DFT results

Crystal, Space group, Case, Theory, Calculated energy gap [eV]
monoclinic K4HClBr2, No. 10, +2.25% biaxial strain in the (001) plane, HSE06, 4.72